{"formula": "Sr2MnO3", "sg": "#71", "case": "[010] axis strained uniaxially by -0.5%", "xc": "GGA-PBEsol", "lowest optical phonon at the zone centre (negative if imaginary) [cm⁻¹]": 126.8}
{"formula": "AgCuNiSn", "sg": "#40", "xc": "SevenNet-l3i5 (machine-learned potential)", "lowest optical phonon at the zone centre (negative if imaginary) [cm⁻¹]": 46.49}
{"formula": "ordered Hf0.2Ti0.8Se2", "sg": "#164", "case": "same cell size and shape as HfZr4Se10", "xc": "r2SCAN+rVV10", "lowest optical phonon at the zone centre (negative if imaginary) [cm⁻¹]": 10.25}
{"formula": "Ca2OS", "sg": "#166", "xc": "GGA-PBEsol", "lowest optical phonon at the zone centre (negative if imaginary) [cm⁻¹]": 164.3, "mean electronic relative permittivity": 4.831, "long-wavelength refractive index (mean over directions)": 2.198, "birefringence (extraordinary less ordinary index)": -0.036}
{"formula": "SbRh3", "sg": "#221", "case": "biaxial ε∥ = +2.4%, (001) plane", "xc": "HSE06", "lowest optical phonon at the zone centre (negative if imaginary) [cm⁻¹]": 104.7}
{"formula": "PbTe2", "sg": "I4/mcm", "case": "+2.25% shear strain between [110] and [001]", "xc": "GFN1-xTB (tight binding)", "lowest optical phonon at the zone centre (negative if imaginary) [cm⁻¹]": -54.50}
{"formula": "VNi5", "sg": "C2/m", "case": "+1.5% uniaxial strain along [001]", "xc": "r²SCAN", "lowest optical phonon at the zone centre (negative if imaginary) [cm⁻¹]": 180.7}
{"formula": "AgIr7", "sg": "#123", "xc": "GFN1-xTB (tight binding)", "lowest optical phonon at the zone centre (negative if imaginary) [cm⁻¹]": 32.22}
{"formula": "LaFe2Ga2", "sg": "#139", "xc": "HSE06", "remark": "doubtful: the result may have an error that comes from the set-up or the analysis", "lowest optical phonon at the zone centre (negative if imaginary) [cm⁻¹]": -223.4}
{"formula": "Cs2MoOCl5", "sg": "I4mm", "xc": "HSE06", "lowest optical phonon at the zone centre (negative if imaginary) [cm⁻¹]": 20.26}
{"formula": "ordered Zr0.5Ti1.5N", "sg": "#74", "case": "pressure: 4 GPa", "xc": "GGA-PBEsol", "lowest optical phonon at the zone centre (negative if imaginary) [cm⁻¹]": 66.56}
{"formula": "Ca2Li3Ga", "sg": "#8", "xc": "PET-OMat-S (machine-learned potential)", "lowest optical phonon at the zone centre (negative if imaginary) [cm⁻¹]": 83.97}
{"formula": "C6H16ClN", "sg": "#159", "xc": "CHGNet 0.3.0+D3(BJ) (machine-learned potential)", "lowest optical phonon at the zone centre (negative if imaginary) [cm⁻¹]": 37.10}
{"formula": "strontium oxide", "sg": "#194", "case": "same cell size and shape as BaO", "xc": "vdW-DF2", "lowest optical phonon at the zone centre (negative if imaginary) [cm⁻¹]": -41.26}
{"formula": "Pt5Au", "sg": "#123", "xc": "SG4", "lowest optical phonon at the zone centre (negative if imaginary) [cm⁻¹]": 50.08}
{"formula": "Cd2Zn3Te5", "sg": "I-4m2", "case": "on the lattice of Mg2Zn3Te5", "xc": "r²SCAN", "lowest optical phonon at the zone centre (negative if imaginary) [cm⁻¹]": 31.59}